Simulation summary

- MgS (F-43m): r2SCAN ΔE_hull 31 meV atom⁻¹, crystal binding energy relative to isolated atoms 3.98 eV atom⁻¹, density 2.06 g cm⁻³ [experimental value: MgS (Fm-3m): cohesive energy 185 kcal/mol (298 K), density 2.66 g/cm³ (calculated from X-ray cell)]
- Ba2SeI2 (R-3m): r2SCAN+rVV10 ΔE_hull 81 meV atom⁻¹, crystal binding energy relative to isolated atoms 4.15 eV atom⁻¹, density 4.56 g cm⁻³, formation enthalpy with spin-orbit coupling -2.124 eV atom⁻¹
- RhAgSe2 (P63/mmc): r2SCAN ΔE_hull 32 meV atom⁻¹, crystal binding energy relative to isolated atoms 3.70 eV atom⁻¹, density 6.86 g cm⁻³
- NH4VO3 (Pbcm): r2SCAN+rVV10 ΔE_hull 0.0 meV atom⁻¹, crystal binding energy relative to isolated atoms 4.46 eV atom⁻¹, density 2.41 g cm⁻³ [experimental value: density 2.326 g/cm³ (relative density (water = 1))]
- NpCdSr2O6 (P21/c): r2SCAN ΔE_hull 0.0 meV atom⁻¹, crystal binding energy relative to isolated atoms 5.49 eV atom⁻¹, density 6.96 g cm⁻³, formation enthalpy with spin-orbit coupling -2.913 eV atom⁻¹
- Ga2FeSe4 (I-4): r2SCAN ΔE_hull 11 meV atom⁻¹, crystal binding energy relative to isolated atoms 3.53 eV atom⁻¹, density 4.96 g cm⁻³
- In2Te5 (C2/m): r2SCAN+rVV10 ΔE_hull 0.0 meV atom⁻¹, crystal binding energy relative to isolated atoms 2.85 eV atom⁻¹, density 5.94 g cm⁻³, formation enthalpy with spin-orbit coupling -0.301 eV atom⁻¹ [experimental value: In2Te5 (phase not stated): formation enthalpy -175.3 kJ/mol (298.15 K)]
- SnMnRb2Te4 (Fddd): r2SCAN+rVV10 ΔE_hull 27 meV atom⁻¹, crystal binding energy relative to isolated atoms 3.09 eV atom⁻¹, density 4.57 g cm⁻³, formation enthalpy with spin-orbit coupling -0.762 eV atom⁻¹